Computed values

r2SCAN gives Pb2SrBaSe4 (space group P2/m) an a-axis lattice constant of 7.746 Å, a cell length b of 4.479 Å, a lattice constant c of 7.763 Å, a ρ of 6.246 g/cm3, an average nearest-neighbor distance of 3.136 Å and a lattice angle β of the conventional cell of 109.5 degrees. r2SCAN gives the (100) surface of Sr2CuCrO3S (space group P4/nmm) (5.8 Å film) a conduction band minimum below the vacuum level of 2.35 eV. r2SCAN+U predicts that AlNiBi2O6 (space group R3) (for T = 300 K) has a median heat-carrier MFP of 58 nm, a median group velocity vg of the heat carriers of 2.5 km/s and a κ-weighted median phonon relaxation time of 21 ps. r2SCAN gives Ba3AgTa2O9 (space group C2/m) (remark: elastically unstable) an elastic constant C46 of 66.4 GPa. LDA predicts that Sn3MgO4 (space group Amm2) has a lowest optical phonon frequency at Γ (imaginary shown as negative) of 74.69 cm^-1. SevenNet-l3i5 (machine-learned potential) predicts that Ag2Ge (space group P-1) has a highest Gamma-point phonon wavenumber of the calculated cell of 129.0 cm^-1. r2SCAN+U+rVV10 shifted to the HSE06 gap predicts that TlNiIrCl6 (space group P312) has a refractive index n (λ → ∞) of 1.98, a high-frequency relative permittivity of 3.93, a refractive index at 589 nm of 2.05, a long-wavelength Δn of 0.005, a refractive-index anisotropy at 589 nm of 0.006 and an Abbe's number of 20. PET-OMat-S (machine-learned potential) predicts that Al3Rh2Fe (space group P4/mmm) has a c44 of 115.5 GPa, a Hill-averaged Poisson ratio of 0.248, a polycrystalline longitudinal elastic wave velocity vl of 6.703 km/s, a polycrystalline shear wave velocity of 3.881 km/s and an elastic-constant Debye temperature TD of 546.7 K. r2SCAN+rVV10 gives Al2Co2S5 (space group C2) a ρ of 3.11 g/cm3, an energy relative to the most stable decomposition products of 39 meV/atom and a cohesive energy of 4.55 eV per atom. r2SCAN+rVV10 predicts that C16H14O2 (space group P21212) has a volume per atom of 9.1 A^3/atom. r2SCAN predicts that Cd2Nb2O7 (space group Fd-3m) has a formation enthalpy of -2.35 eV per atom. r2SCAN+U predicts that FeHPO4 (space group Pnma) has a P-site Vzz of -2.01 ×10²¹ V/m² and a P quadrupolar asymmetry parameter ηQ of 0.77. r2SCAN with spin–orbit coupling gives electrons in BeF2 (space group P6222) a largest ratio of power factor to scattering time at 300 K of 3.5 ×10¹⁰ W/(m K² s), a largest ratio of power factor to scattering time at 600 K of 9.6 ×10¹⁰ W/(m K² s) and a largest ratio of power factor to scattering time at 900 K of 18 ×10¹⁰ W/(m K² s). r2SCAN+rVV10 gives URbO3I (space group P21/m) an I-site Vzz of -18.8 ×10²¹ V/m², an I quadrupolar asymmetry parameter ηQ of 0.10, an I quadrupolar coupling magnitude of 313 MHz and a highest NQR transition frequency for I of 93.8 MHz. r2SCAN predicts that Al2Cu2TeS3 (space group C2) (for T = 300 K) has a κph ∥ a of 6.3 W/m-K, a κ_lat (b axis) of 5.0 W/m-K and a c-axis phonon thermal conductivity kph of 5.9 W/m-K. r2SCAN predicts that AgCuSc2 (space group P4/mmm) has a computed VBM–CBM gap of 0.00 eV.